With r²SCAN+rVV10, we obtain for TlGdSeS in R3m an effective mass of electrons of 1.50 m_0.